Computed values

BaSe2 (C2/c) | diffusion Monte Carlo on cohesion (with LDA's fixed nodes) | atomisation energy per atom calculated with diffusion QMC: 4.00 eV per atom
Ce3Ga (Pm-3m) | DFT-r2SCAN | E_f: -0.33 eV per atom
Na₃Cs₅Se₄ (R3) | DFT-PBE | E_f: -1.03 eV per atom
RbCsI₂ (P3̄m1) | B3PW91 | calculated band gap Eg: 5.29 eV
Sr₂SiO₄ (I4/mmm) | DFT-r2SCAN | mass density: 5.28 g/cm3 | formation energy with respect to competing phases: 232 meV/atom | E_coh: 5.87 eV per atom [measured: Sr2SiO4 (phase not stated): density = 4.5 g/cm³]
InCrF4 (P4/mmm) | DFT-r2SCAN | cell volume per atom: 15.5 A^3/atom
WLiRb₂Br₆ (P6̄m2) | DFT-r2SCAN | mass density: 4.50 g/cm3 | formation energy with respect to competing phases: 45 meV/atom | E_coh: 3.27 eV per atom
HfZrCAs (P4/mmm) | DFT-PBE | density of electronic states g(E) within roughly 0.2 eV on either side of the Fermi level: 0.330 states/eV per atom | average Fermi velocity: 7.224 10⁵ m/s
TiBeLi₂O₄ (C222₁) | DFT-r2SCAN | mass density: 2.79 g/cm3 | E_coh: 5.71 eV per atom
Al2SnO4 (Ama2) | r2SCAN+rVV10 | cell volume per atom: 13.8 A^3/atom
InI (Cmcm) | PBE0 | calculated smallest direct gap: 2.023 eV
InCl₃ (C2/m) | DFT-PBE | mass density: 2.85 g/cm3 | formation energy with respect to competing phases: -269 meV/atom | E_coh: 2.81 eV per atom [measured: density = 3.46 g/cm³ (298 K), cohesive energy = 2.92 eV per atom (heats of formation)]
CuAg₂TlTe₂ (C2/m) | DFT-HSE06 | calculated band gap Eg: 0.51 eV
rock-salt YS (Fm3̄m) | DFT-r2SCAN | room-temperature resistivity: 25.6 uOhm cm
Ca4SeS3 (Pm-3m) | DFT-PBEsol | mass density: 3.006 g/cm3 | mean distance to the closest neighbouring atom: 2.851 Å | cell parameter a: 5.701 Å | average distance between S and its 6 nearest neighbours: 2.851 Å | average distance between Se and its 6 nearest neighbours: 2.851 Å
Mo5As4 (I4/m) | DFT-r2SCAN | mass density: 8.49 g/cm3 | E_coh: 4.72 eV per atom | density of states at the Fermi level: 0.408 per eV per atom
Pt₂LaSi (Amm2) | DFT-r2SCAN | cell volume per atom: 20.0 A^3/atom
RbSCN (Cm) | a fit to the RPA's screening (on r2SCAN's bands) | inverse screening length μ: 1.26 Å⁻¹
UThTe₂ (P4/mmm) | DFT-r2SCAN | mass density: 9.56 g/cm3 | formation energy with respect to competing phases: 66 meV/atom | E_coh: 5.04 eV per atom | density of states at the Fermi level: 0.84 per eV per atom
CeRh4In3 (P4/mmm) | DFT-PBE | bulk elastic modulus: 136 GPa
hcp YH₃ (P6₃cm) | DFT-r2SCAN | E_f: -0.71 eV per atom [measured: YH3 (hexagonal, P-3c1): formation enthalpy = -265.7 kJ/mol (298 K)]
normal spinel TiMg₂O₄ | DFT-PBEsol | calculated smallest direct gap: 4.499 eV
Ga₃ZnTc₅Si₆ (C2) | DFT-r2SCAN | static εr: 47.0
SbOF (P2₁) | r2SCAN+rVV10 | total magnetic moment per atom: 0.00 Bohr magnetons per atom